Task: estimate the rMS-RPBEl result for Co2PtPdNi4 [Pmm2].
Answer: net magnetic moment μ 0.95 μB per atom

Q: What does DFT (LDA) give for monoclinic Fe6Co4NiPd [C2/m]?
A: The net magnetic moment μ is 1.91 μB per atom.

Q: What does r²SCAN+U give for rhombohedral YMoF6 [R-3]?
A: The net magnetic moment μ is 0.00 μB per atom.

Task: estimate the DFT (r2SCAN) result for hexagonal SmPt4Al6 [P-6m2] (remark: 4f moments left out).
Answer: net magnetic moment μ 0.00 μB per atom

Q: What does DFT (r2SCAN) give for Zr5Fe4Ir [P4/mmm]?
A: The net magnetic moment μ is 0.32 μB per atom.

Task: estimate the DFT-PBEsol result for wolframite NiWO4 (+1.5% biaxial strain in the (010) plane) (remark: not the ground state).
Answer: net magnetic moment μ 0.33 μB per atom

Task: estimate the r²SCAN+U result for orthorhombic Pb2(VO)3(SeO3)5 [Pnma] (remark: in its own antiferromagnetic order).
Answer: net magnetic moment μ 0.00 μB per atom

Q: What does DFT (r2SCAN) give for tetragonal Ti2Sn [I4/mmm]?
A: The net magnetic moment μ is 0.00 μB per atom.

Task: estimate the DFT (r2SCAN) result for tetragonal RaCu2O2 [I41/amd].
Answer: net magnetic moment μ 0.00 μB per atom

Task: estimate the DFT (r2SCAN) result for Sc2InAl5 [P4/mmm].
Answer: net magnetic moment μ 0.00 μB per atom

Task: estimate the DFT (r2SCAN) result for tetragonal Zr12TiAl3 [P4/mmm].
Answer: net magnetic moment μ 0.00 μB per atom

Task: estimate the DFT (r2SCAN) result for tetragonal Ti4Sb3O2 [P4/mmm].
Answer: net magnetic moment μ 0.00 μB per atom